Computed values

We ran DFT-LDA on a neutral Ga_{i} center in CGaTi3 in Cmmm (relative to the pure elements, supercell of 30 atoms) (remark: doubtful: it includes the strain energy of another functional's geometry) and found that its formation enthalpy is 0.43 eV.